Computed values

| crystal | space group | method | result |
|---|---|---|---|
| ThPd₃ | P6₃/mmc | DFT (r2SCAN) | conventional cell volume (Z = 2) 148.6 Å³ |
| MoIr3 | Cmcm | DFT-PBEsol | conventional cell volume (Z = 4) 227.3 Å³ |
| La₂AlTe | P4/mmm | DFT-PBEsol | conventional cell volume 128.0 Å³; number of formula units Z 1 |
| MoOsB₄ | Pmma | DFT (r2SCAN) | conventional cell volume (12 atoms) 109.9 Å³ |
| PNO | P3₂ | PET-OMat-S+D3(BJ) (machine-learned potential) | conventional cell volume 100.4 Å³; number of atoms in the cell 9; volume per atom 11.16 Å³ |
| In₄P₂AsSb | P3m1 | DFT (LDA) | conventional cell volume 219.3 Å³; number of formula units Z 1 |
| TaVSi₄ | P2 | DFT (r2SCAN) | conventional cell volume 243.5 Å³; number of atoms in the cell 18 |
| ZrIrH₆Te | C2/m | DFT (r2SCAN) | conventional cell volume 497.9 Å³; number of formula units Z 4 |
| Li2ZrWO6 | R3 | PW91 | conventional cell volume (hexagonal axes, 30 atoms) 331.2 Å³ |
| Cs₆HfS₄ | P6₃mc | r²SCAN+rVV10 | conventional cell volume 882.2 Å³; number of atoms in the cell 22 |
| V₂MoCu | P4/nmm | r²SCAN+D3(BJ) | conventional cell volume (Z = 2) 105.5 Å³ |
| GdCOB | Cm | vdW-DF3-opt2 | conventional cell volume 448.2 Å³; number of formula units Z 2; volume per atom 12.45 Å³ |
| SrCa2Zn3 | P4/mmm | DFT (r2SCAN) | conventional cell volume 155.7 Å³; number of formula units Z 1 |
| Na2ThGeSe4 | P2/m | r²SCAN+rVV10 | conventional cell volume 205.8 Å³; number of formula units Z 1 |
| ZnBeSi₂N₄ | Pc | r²SCAN+rVV10 | conventional cell volume (Z = 2) 148.0 Å³; volume per atom 9.250 Å³ |
| VPbO₂ | R3̄m | DFT-PBEsol | conventional cell volume (hexagonal axes) 170.7 Å³; number of formula units Z 3 |